Computed values

r2SCAN+rVV10 run on ZrMo2O8 (zirconium molybdate) (space group P-3m1, trigonal), single Mo ↔ Zr site swap, charge: 0 finished: energy cost of swapping two nearby atoms = 3.42 eV
r2SCAN+rVV10 run on ordered Mg0.2Cd0.8S (space group R3m, rhombohedral), single Cd ↔ Mg site swap, charge: 0 finished: energy cost of swapping two nearby atoms = -0.05 eV
r2SCAN run on zinc-blende GaP (space group F-43m), Ga and P on each other's sites, charge: 0 finished: energy cost of swapping two nearby atoms = 3.09 eV
r2SCAN run on B20 RuGe, single Ge ↔ Ru site swap, charge: 0 finished: energy cost of swapping two nearby atoms = 2.65 eV
r2SCAN run on Ba2CaB6O12 (space group R-3, rhombohedral), single Ba ↔ Ca site swap, charge: 0 finished: energy cost of swapping two nearby atoms = 1.48 eV
r2SCAN run on C40 NbSi2 (space group P6222), Nb and Si on each other's sites, charge: 0 finished: energy cost of swapping two nearby atoms = 4.74 eV
r2SCAN+rVV10 run on ordered La3PSe1.5S0.5 (space group C2/m, monoclinic), single S ↔ Se site swap, charge: 0 finished: energy cost of swapping two nearby atoms = 0.12 eV
r2SCAN+U run on Cu3MgFe2O8 (space group R-3m, rhombohedral), single Cu ↔ Fe site swap, charge: 0 finished: energy cost of swapping two nearby atoms = 0.14 eV